{"compound": "BaMg9Pt2", "space_group": "I41/amd", "method": "r²SCAN", "colour CIELAB (L*)": 86, "colour CIELAB (a*)": 0.00, "colour CIELAB (b*)": 6, "colour CIELAB (C*)": 6}
{"compound": "Pd3ZnIn2", "space_group": "P4/mmm, no. 123", "method": "r²SCAN", "colour CIELAB (L*)": 75, "colour CIELAB (a*)": 21, "colour CIELAB (b*)": 11, "colour CIELAB (C*)": 24}
{"compound": "Pd2ZnAl8", "space_group": "C2/m, no. 12", "method": "r²SCAN", "colour CIELAB (L*)": 86, "colour CIELAB (a*)": 1, "colour CIELAB (b*)": -3, "colour CIELAB (C*)": 3}
{"compound": "MgPd2", "space_group": "Pnma, no. 62", "method": "r²SCAN", "colour CIELAB (L*)": 82, "colour CIELAB (a*)": 0.00, "colour CIELAB (b*)": 5, "colour CIELAB (C*)": 5}
{"compound": "YInPo2", "space_group": "R-3m", "method": "r2SCAN+rVV10", "colour CIELAB (L*)": 73, "colour CIELAB (a*)": -3, "colour CIELAB (b*)": -6, "colour CIELAB (C*)": 6}
{"compound": "SrCa2MgRh", "space_group": "P4/mmm, no. 123", "method": "r²SCAN", "colour CIELAB (L*)": 77, "colour CIELAB (a*)": 0.00, "colour CIELAB (b*)": 2, "colour CIELAB (C*)": 2}
{"compound": "Sr3Au2Ga4", "space_group": "C2/m", "method": "r²SCAN", "colour CIELAB (L*)": 82, "colour CIELAB (a*)": -2, "colour CIELAB (b*)": 13, "colour CIELAB (C*)": 13}
{"compound": "SrCu3Ge", "space_group": "P4/nmm, no. 129", "method": "r²SCAN", "colour CIELAB (L*)": 83, "colour CIELAB (a*)": -3, "colour CIELAB (b*)": 8, "colour CIELAB (C*)": 8}
{"compound": "YCu6Si2", "space_group": "P4/mmm, no. 123", "method": "r²SCAN", "colour CIELAB (L*)": 78, "colour CIELAB (a*)": 6, "colour CIELAB (b*)": 8, "colour CIELAB (C*)": 10}
{"compound": "PdCu6Zn", "space_group": "P-6m2, no. 187", "method": "r²SCAN", "colour CIELAB (L*)": 86, "colour CIELAB (a*)": -1, "colour CIELAB (b*)": 5, "colour CIELAB (C*)": 5}
{"compound": "ScZrRu", "space_group": "Cmcm", "method": "r²SCAN", "colour CIELAB (L*)": 79, "colour CIELAB (a*)": 0.00, "colour CIELAB (b*)": 3, "colour CIELAB (C*)": 3}
{"compound": "Ca2InSn", "space_group": "Fm-3m, no. 225", "method": "r²SCAN", "colour CIELAB (L*)": 82, "colour CIELAB (a*)": -1, "colour CIELAB (b*)": 14, "colour CIELAB (C*)": 14}
{"compound": "SrIn2Sn6", "space_group": "Cmmm, no. 65", "method": "r²SCAN", "colour CIELAB (L*)": 91, "colour CIELAB (a*)": -1, "colour CIELAB (b*)": 1, "colour CIELAB (C*)": 1}
{"compound": "Ag2Au6Ga", "space_group": "Immm, no. 71", "method": "r²SCAN", "colour CIELAB (L*)": 87, "colour CIELAB (a*)": 0.00, "colour CIELAB (b*)": 10, "colour CIELAB (C*)": 10}
{"compound": "PtSn2", "space_group": "P21/c, no. 14", "method": "r²SCAN", "colour CIELAB (L*)": 77, "colour CIELAB (a*)": -1, "colour CIELAB (b*)": -7, "colour CIELAB (C*)": 7}
{"compound": "Sc4PdAl3", "space_group": "P4/mmm, no. 123", "method": "r²SCAN", "colour CIELAB (L*)": 80, "colour CIELAB (a*)": 0.00, "colour CIELAB (b*)": 5, "colour CIELAB (C*)": 5}